DFT results

| Formula | Symmetry | Theory | Result |
|---|---|---|---|
| CuGa | P6/mmm | DFT (r2SCAN) | occupation n_3d per Cu atom 9.7; occupied Cu 3d band centre relative to E$_{F}$ -3.91 eV; occupation n_4s per Ga atom 1.3; occupied Ga 4s band centre relative to E$_{F}$ -6.56 eV; occupation n_4p per Ga atom 2.3; occupied Ga 4p band centre relative to E$_{F}$ -3.73 eV |
| barium magnesium silver germanide (BaMgAgGe$_{2}$) | I$\bar{4}$m2, tetragonal | DFT (r2SCAN) | occupation n_4p per Ge atom 3.7; occupied Ge 4p band centre relative to E$_{F}$ -2.24 eV |
| K$_{6}$IBr$_{3}$Cl$_{2}$ | C2/m, monoclinic | r2SCAN+rVV10 | occupation n_3p per Cl atom 5.8; DOS-weighted average of E − E$_{VBM}$ over occupied Cl 3p states -1.24 eV |
| BaSr$_{7}$Mn$_{2}$Ti$_{6}$O$_{24}$ | Amm2, orthorhombic | r2SCAN+U | occupation n_2p per O atom 5.1; DOS-weighted average of E − E$_{VBM}$ over occupied O 2p states -2.31 eV |
| BaAu$_{2}$Sn intermetallic | R$\bar{3}$m, rhombohedral | DFT (r2SCAN) | occupation n_5p per Sn atom 3.3; occupied Sn 5p band centre relative to E$_{F}$ -2.84 eV |
| bismuth scandium tantalum oxide (BiSc$_{2}$TaO$_{8}$) | Cmmm, orthorhombic | DFT (r2SCAN) | occupation n_5d per Ta atom 2.2; DOS-weighted average of E − E$_{VBM}$ over occupied Ta 5d states -3.83 eV; occupation n_2p per O atom 4.9; DOS-weighted average of E − E$_{VBM}$ over occupied O 2p states -2.35 eV |
| C$_{14}$H$_{13}$BrO$_{3}$ | P$\bar{1}$, triclinic | r2SCAN+rVV10 | occupation n_2p per C atom 2.7; DOS-weighted average of E − E$_{VBM}$ over occupied C 2p states -4.43 eV; occupation n_1s per H atom 0.7; DOS-weighted average of E − E$_{VBM}$ over occupied H 1s states -4.93 eV; occupation n_2p per O atom 4.5; DOS-weighted average of E − E$_{VBM}$ over occupied O 2p states -3.56 eV |
| NbPd$_{9}$Ga$_{2}$ intermetallic | P4/mmm, tetragonal | DFT (r2SCAN) | occupation n_4p per Ga atom 1.9; occupied Ga 4p band centre relative to E$_{F}$ -3.82 eV |
| strontium gallium sulfide (Sr$_{8}$Ga$_{16}$S$_{31}$) | P1, triclinic | DFT (r2SCAN) | occupation n_4s per Ga atom 1.0; DOS-weighted average of E − E$_{VBM}$ over occupied Ga 4s states -7.55 eV; occupation n_4p per Ga atom 1.7; occupation n_3p per S atom 4.8; DOS-weighted average of E − E$_{VBM}$ over occupied S 3p states -2.50 eV |
| V12RuGe3 | Pmmm | DFT (r2SCAN) | occupation n_3d per V atom 4.0; occupied V 3d band centre relative to E$_{F}$ -1.65 eV; occupation n_4d per Ru atom 7.3; occupied Ru 4d band centre relative to E$_{F}$ -3.25 eV; occupation n_4s per Ge atom 1.3; occupied Ge 4s band centre relative to E$_{F}$ -9.75 eV |
| lanthanum gallium bismuth oxide (La$_{4}$GaBiO) | Cmcm, orthorhombic | r2SCAN+rVV10 | occupation n_4p per Ga atom 2.3; occupied Ga 4p band centre relative to E$_{F}$ -1.07 eV; occupation n_6s per Bi atom 1.6; occupied Bi 6s band centre relative to E$_{F}$ -10.94 eV; occupation n_6p per Bi atom 3.6; occupied Bi 6p band centre relative to E$_{F}$ -2.52 eV |
| sodium beryllium bromide (Na$_{2}$BeBr$_{4}$) | Pnma, orthorhombic | r2SCAN+rVV10 | occupation n_4p per Br atom 5.5; DOS-weighted average of E − E$_{VBM}$ over occupied Br 4p states -1.14 eV |
| barium iridium oxide (Ba$_{6}$IrO$_{2}$) | C2/c, monoclinic | r2SCAN+rVV10 | occupation n_5p per Ba atom 5.9; occupied Ba 5p band centre relative to E$_{F}$ -13.89 eV; occupation n_5d per Ir atom 8.9; occupied Ir 5d band centre relative to E$_{F}$ -1.77 eV; occupation n_2p per O atom 5.2; occupied O 2p band centre relative to E$_{F}$ -3.51 eV |
| C$_{13}$H$_{17}$BrClNO$_{2}$ | P2$_{1}$, monoclinic | r2SCAN+rVV10 | occupation n_2p per N atom 3.5; DOS-weighted average of E − E$_{VBM}$ over occupied N 2p states -2.95 eV; occupation n_4p per Br atom 5.1; DOS-weighted average of E − E$_{VBM}$ over occupied Br 4p states -1.52 eV; occupation n_3p per Cl atom 5.2; DOS-weighted average of E − E$_{VBM}$ over occupied Cl 3p states -2.19 eV |
| Mn3Ni2Pt3 | Immm | DFT (r2SCAN) | occupation n_3d per Mn atom 5.5; occupied Mn 3d band centre relative to E$_{F}$ -3.28 eV; occupation n_3d per Ni atom 8.9; occupied Ni 3d band centre relative to E$_{F}$ -1.62 eV; occupation n_5d per Pt atom 9.1; occupied Pt 5d band centre relative to E$_{F}$ -3.76 eV |
| rubidium indium oxide (Rb$_{2}$In$_{4}$O$_{7}$) | P$\bar{3}$1m, trigonal | DFT (r2SCAN) | occupation n_2p per O atom 5.0; DOS-weighted average of E − E$_{VBM}$ over occupied O 2p states -1.41 eV |
| HfTaAlC | P-6m2 | DFT (r2SCAN) | occupation n_5d per Hf atom 3.0; occupied Hf 5d band centre relative to E$_{F}$ -3.13 eV; occupation n_5d per Ta atom 3.9; occupied Ta 5d band centre relative to E$_{F}$ -3.29 eV; occupation n_3p per Al atom 2.2; occupied Al 3p band centre relative to E$_{F}$ -3.00 eV |
| IrPtGa4 | I41/amd | DFT (r2SCAN) | occupation n_5d per Ir atom 8.1; occupied Ir 5d band centre relative to E$_{F}$ -2.99 eV; occupation n_5d per Pt atom 9.0; occupied Pt 5d band centre relative to E$_{F}$ -3.97 eV; occupation n_4s per Ga atom 1.1; occupied Ga 4s band centre relative to E$_{F}$ -6.94 eV |
| cesium lithium barium bromide (Cs$_{2}$Li$_{2}$BaBr$_{6}$) | C2/m, monoclinic | r2SCAN+rVV10 | occupation n_5p per Cs atom 6.0; DOS-weighted average of E − E$_{VBM}$ over occupied Cs 5p states -6.41 eV; occupation n_5p per Ba atom 6.0; DOS-weighted average of E − E$_{VBM}$ over occupied Ba 5p states -10.86 eV; occupation n_4p per Br atom 5.8; DOS-weighted average of E − E$_{VBM}$ over occupied Br 4p states -0.77 eV |
| AgCu2RuF8 | P-1 | r2SCAN+U | occupation n_2p per F atom 5.6; DOS-weighted average of E − E$_{VBM}$ over occupied F 2p states -5.35 eV |
| In | R-3m | DFT (r2SCAN) | occupation n_5s per In atom 1.3; occupied In 5s band centre relative to E$_{F}$ -4.45 eV; occupation n_5p per In atom 1.7; occupied In 5p band centre relative to E$_{F}$ -3.63 eV |
| CaAu$_{2}$Zn$_{3}$ intermetallic | C2/m, monoclinic | DFT (r2SCAN) | occupation n_5d per Au atom 9.8; occupied Au 5d band centre relative to E$_{F}$ -5.04 eV; occupation n_3d per Zn atom 10; occupied Zn 3d band centre relative to E$_{F}$ -7.66 eV |
| Y$_{2}$Ga$_{4}$Al$_{3}$ intermetallic | Cmce, orthorhombic | DFT (r2SCAN) | occupation n_4d per Y atom 2.2; occupied Y 4d band centre relative to E$_{F}$ -2.32 eV; occupation n_4s per Ga atom 1.1; occupied Ga 4s band centre relative to E$_{F}$ -6.43 eV; occupation n_4p per Ga atom 2.2; occupied Ga 4p band centre relative to E$_{F}$ -3.19 eV |
| La$_{2}$NiAu intermetallic | Pmc2$_{1}$, orthorhombic | DFT (r2SCAN) | occupation n_5d per Au atom 9.5; occupied Au 5d band centre relative to E$_{F}$ -5.25 eV |
| Mg14CoAlO16 | Pmmm | r2SCAN+U | occupation n_3d per Co atom 7.9; DOS-weighted average of E − E$_{VBM}$ over occupied Co 3d states -1.04 eV; occupation n_3p per Al atom 0.7; DOS-weighted average of E − E$_{VBM}$ over occupied Al 3p states -7.46 eV; occupation n_2p per O atom 5.5; DOS-weighted average of E − E$_{VBM}$ over occupied O 2p states -5.58 eV |
| sodium vanadium bromide (Na$_{2}$V$_{3}$Br$_{8}$) | R$\bar{3}$m, rhombohedral | r2SCAN+U+rVV10 | occupation n_3d per V atom 3.7; DOS-weighted average of E − E$_{VBM}$ over occupied V 3d states -0.85 eV; occupation n_4p per Br atom 5.5; DOS-weighted average of E − E$_{VBM}$ over occupied Br 4p states -3.07 eV |
| copper ruthenium oxide (CuRu$_{2}$O$_{6}$) | C2, monoclinic | r2SCAN+U | occupation n_3d per Cu atom 9.1; occupied Cu 3d band centre relative to E$_{F}$ -4.27 eV; occupation n_4d per Ru atom 5.7; occupied Ru 4d band centre relative to E$_{F}$ -4.46 eV; occupation n_2p per O atom 4.8; occupied O 2p band centre relative to E$_{F}$ -4.24 eV |
| zirconium titanium arsenide (ZrTi$_{3}$As$_{2}$) | I4mm, tetragonal | DFT (r2SCAN) | occupation n_4d per Zr atom 3.3; occupied Zr 4d band centre relative to E$_{F}$ -2.50 eV; occupation n_3d per Ti atom 3.0; occupied Ti 3d band centre relative to E$_{F}$ -1.56 eV; occupation n_4s per As atom 1.5; occupied As 4s band centre relative to E$_{F}$ -12.11 eV |
| hafnium nickel phosphide (HfNi$_{2}$P$_{2}$) | P$\bar{3}$m1, trigonal | DFT (r2SCAN) | occupation n_5d per Hf atom 3.2; occupied Hf 5d band centre relative to E$_{F}$ -3.47 eV; occupation n_3d per Ni atom 8.8; occupied Ni 3d band centre relative to E$_{F}$ -2.57 eV; occupation n_3p per P atom 3.9; occupied P 3p band centre relative to E$_{F}$ -4.81 eV |
| NiNTe | P2$_{1}$/c, monoclinic | r2SCAN+rVV10 | occupation n_3d per Ni atom 8.9; occupied Ni 3d band centre relative to E$_{F}$ -2.05 eV; occupation n_2p per N atom 3.1; occupied N 2p band centre relative to E$_{F}$ -7.47 eV; occupation n_5s per Te atom 1.8; occupied Te 5s band centre relative to E$_{F}$ -11.95 eV |
| La$_{7}$Ru$_{2}$Ag$_{2}$ intermetallic | Imm2, orthorhombic | DFT (r2SCAN) | occupation n_4d per Ag atom 9.7; occupied Ag 4d band centre relative to E$_{F}$ -5.17 eV |
| sodium palladium rhodium sulfide (Na$_{3}$PdRh$_{3}$S$_{8}$) | R$\bar{3}$m, rhombohedral | DFT (r2SCAN) | occupation n_4d per Pd atom 8.5; DOS-weighted average of E − E$_{VBM}$ over occupied Pd 4d states -3.90 eV; occupation n_4d per Rh atom 7.8; DOS-weighted average of E − E$_{VBM}$ over occupied Rh 4d states -2.41 eV; occupation n_3p per S atom 4.6; DOS-weighted average of E − E$_{VBM}$ over occupied S 3p states -3.19 eV |